Simulation summary

| compound | space group | method | result |
|---|---|---|---|
| Al6GaBP8 | F-43m | GFN1-xTB (tight binding) | cell volume (Z = 4) 1304 Å³ |
| CSi₅ | #119 | PET-OMAD-S (machine-learned potential) | volume of the conventional unit cell 196.1 Å³; number of atoms in the cell 12 |
| Ag₁₂Sn₂BiSb | #139 | mBEEF | unit cell volume (Z = 2) 614.1 Å³; volume per atom 19.19 Å³ |
| Sc₆SbSe₅ | #12 | PBEsol | volume of the unit cell 490.3 Å³; number of atoms in the cell 24; volume per atom 20.43 Å³ |
| BaZrO2Se | P4/mmm | PET-MAD-S 1.6 (machine-learned potential) | unit cell volume 97.76 Å³; number of atoms in the cell 5 |
| C15 ZrFe₂ | - | r2SCAN | unit-cell volume 356.6 Å³; number of formula units Z 8 |
| Ba₂N₂Br | #15 | HSE06 | volume of the unit cell (20 atoms) 502.5 Å³ |
| FeCo₃ | #47 | PBEsol | cell volume V (4 atoms) 42.34 Å³ |
| 2H delafossite AgAlO₂ | - | PET-OMAD-S (machine-learned potential) | cell volume 87.74 Å³; number of formula units Z 2; volume per atom 10.97 Å³ |
| CuAl₃SnAs₄Se | #1 | r2SCANh | cell volume 233.8 Å³; number of atoms in the cell 10 |
| NaGaSnO4 | I-4 | PBEsol | unit cell volume 224.2 Å³; number of formula units Z 2; volume per atom 16.02 Å³ |
| Ba₂NpF₈ | #12 | r2SCAN+U | unit cell volume (Z = 2) 342.8 Å³; volume per atom 15.58 Å³ |
| LaAgS₂O₈ | #164 | WC | volume of the unit cell (Z = 1) 177.8 Å³ |
| CsInH₄ | #216 | HSE06 | cell volume V (24 atoms) 569.0 Å³ |
| ZnAl₂Se₄ | #82 | LDA | unit cell volume 320.5 Å³; number of atoms in the cell 14; volume per atom 22.89 Å³ |
| GaAl₃As₃Bi | #160 | PBEsol | unit cell volume (hexagonal axes, 24 atoms) 596.3 Å³ |
| PNH₃Cl₃ | #8 | r2SCAN+D4 | cell volume V 277.1 Å³; number of atoms in the cell 16 |
| Mo₅ReAsTe₇ | #1 | r2SCAN | cell volume 362.6 Å³; number of atoms in the cell 14; volume per atom 25.90 Å³ |
| CoMoF₆ | #148 | r2SCAN+U | conventional cell volume (hexagonal axes, 24 atoms) 319.9 Å³; volume per atom 13.33 Å³ |
| C₁₃H₁₆N₂O₄ | #2 | r2SCAN+rVV10 | cell volume 608.3 Å³; number of formula units Z 2 |
| LiFeSe₂ | #122 | r2SCAN | volume of the conventional unit cell 368.8 Å³; number of formula units Z 4 |
| Ge₂SnSi₅ | #160 | GFN1-xTB (tight binding) | unit cell volume (hexagonal axes) 569.7 Å³; number of atoms in the cell 24; volume per atom 23.74 Å³ |
| fcc ScH₂ | - | PBEsol | cell volume 105.5 Å³; number of formula units Z 4 |
| ilmenite-type MgGeO₃ | - | HSE06 | unit cell volume (hexagonal axes) 289.9 Å³; number of formula units Z 6; volume per atom 9.664 Å³ |
| La₂NBi | #129 | r2SCAN | unit cell volume 222.7 Å³; number of atoms in the cell 8 |
| rock salt CsH | #225 | r2SCAN+D3(BJ) | unit-cell volume 254.1 Å³; number of atoms in the cell 8 |
| HfNi₄Au | #216 | MACE-MPA-0 (machine-learned potential) | volume of the conventional unit cell (Z = 4) 320.0 Å³ |
| Pa₃Rh₃Sb₄ | #160 | r2SCAN | unit-cell volume (hexagonal axes) 804.6 Å³; number of formula units Z 3 |
| LiNiZnSi | #216 | r2SCAN | volume of the conventional unit cell 185.4 Å³; number of atoms in the cell 16 |
| TiPd₅ | #65 | PBEsol | cell volume V 174.1 Å³; number of formula units Z 2 |
| Ba₃PbSn₄O₁₂ | #25 | PBEsol | unit cell volume 279.9 Å³; number of atoms in the cell 20 |
| Co₂ZrAl | #225 | r2SCAN | unit cell volume 224.8 Å³; number of atoms in the cell 16 |